Calculations on ScIrTe (F4̄3m) with r2SCAN yield a unit cell volume (Z = 4) of 250.3 Å³.

Calculations on Mg2SeS (Pmc21) with AM05 yield a unit-cell volume of 196.4 Å³ and a number of formula units Z of 2.

With HSEsol, we obtain for Cs₁₇Pr₁₈AgS₃₆ (P3m1) a unit-cell volume of 2215 Å³, a number of atoms in the cell of 72 and a volume per atom of 30.77 Å³.

Calculations on RuCo₂NiSi₈ (P2/m) with PBEsol yield a unit cell volume (12 atoms) of 157.8 Å³.

With r2SCAN, we obtain for NiB₄₈As₈ (Cm) a unit-cell volume of 1045 Å³ and a number of atoms in the cell of 114.

With PBEsol, we obtain for MgCd₃Se₂Te₂ (P3m1) a cell volume of 247.5 Å³ and a number of atoms in the cell of 8.

With r2SCAN, we obtain for SrZn₂Al₂ (I4/mmm) a conventional cell volume (Z = 2) of 203.4 Å³ and a volume per atom of 20.34 Å³.

With r2SCAN, we obtain for Nb₅CuB₃ (Cmcm) a unit cell volume of 1868 Å³, a number of atoms in the cell of 144 and a volume per atom of 12.97 Å³.

Calculations on Ag₃Cd (Pm3̄m) with WC yield a conventional cell volume (4 atoms) of 70.50 Å³.

Calculations on Al₅As₃P₂ (R3m) with PBEsol yield a volume of the conventional unit cell (hexagonal axes) of 655.7 Å³, a number of formula units Z of 3 and a volume per atom of 21.86 Å³.

With r²SCAN+D3(BJ), we obtain for LaHI₂ (R3m) a volume of the conventional unit cell (hexagonal axes, Z = 3) of 361.6 Å³ and a volume per atom of 30.13 Å³.

Calculations on Ti5Ge4 (P41212) with r2SCAN yield a unit cell volume (36 atoms) of 575.6 Å³ and a volume per atom of 15.99 Å³.

Calculations on Ge (germanium) with PBEsol yield a volume of the conventional unit cell (8 atoms) of 182.4 Å³ and a volume per atom of 22.80 Å³.

Calculations on HfZr₇ (Immm) with r2SCAN yield a volume of the conventional unit cell of 369.4 Å³, a number of formula units Z of 2 and a volume per atom of 23.09 Å³.

With HSE06, we obtain for Cs2BaCd2Te4 (C2/m) a volume of the conventional unit cell of 768.2 Å³, a number of formula units Z of 2 and a volume per atom of 42.68 Å³.

Calculations on CrGeO₅ (Pc) with r²SCAN+rVV10 yield a cell volume V (Z = 4) of 279.4 Å³ and a volume per atom of 9.980 Å³.

Calculations on monoclinic zinc molybdate with WC yield a volume of the unit cell of 130.2 Å³ and a number of formula units Z of 2.

With PBEsol, we obtain for AlIn₂GaN₄ (I4̄) a unit-cell volume (16 atoms) of 207.8 Å³.

Calculations on KMgScCl₆ (P3̄1c) with r²SCAN+rVV10 yield a volume of the unit cell (18 atoms) of 486.5 Å³ and a volume per atom of 27.03 Å³.

With r2SCAN, we obtain for LuZnAlH (P4/nmm) a cell volume V (Z = 2) of 114.3 Å³ and a volume per atom of 14.29 Å³.

With PET-OMat-S (machine-learned potential), we obtain for Mo6RhGa (Pm-3) a volume of the conventional unit cell (Z = 1) of 122.8 Å³.

With HSE06, we obtain for TaWMo₄RuIr (Pmm2) a unit cell volume of 123.1 Å³, a number of formula units Z of 1 and a volume per atom of 15.39 Å³.

With PET-OMAD-S+D3(BJ) (machine-learned potential), we obtain for AgCuS (silver copper sulfide) (Cmcm) (remark: doubtful: it relaxed to a cell whose proportions differ from the given one's by over 8%) a volume of the unit cell of 193.6 Å³, a number of formula units Z of 4 and a volume per atom of 16.14 Å³.

With PBE, we obtain for EuRh₂Sn (Cmcm) a cell volume of 324.6 Å³, a number of atoms in the cell of 16 and a volume per atom of 20.29 Å³.